Task: estimate the r2SCAN+U result for InUF6 (Fm-3m).
Answer: ΔE to next CB (same spin) 0.00 eV, effective mass of a hole (m*$_{h}$) 10 m0, hole DOS effective mass 14 m0, valence-band effective DOS at 300 K 1.3e+21 per cm³ and energy offset ΔE to the next same-spin valence band 0.00 eV

Q: What does r2SCAN+U give for ReO3-type FeF$_{3}$ (Pm$\bar{3}$m, no. 221)?
A: The ΔE to next CB (same spin) is 0.00 eV, the effective mass of a hole (m*$_{h}$) is 1.4 m0, the hole DOS effective mass is 11 m0, the valence-band effective DOS at 300 K is 9.1e+20 per cm³ and the energy offset ΔE to the next same-spin valence band is 0.00 eV.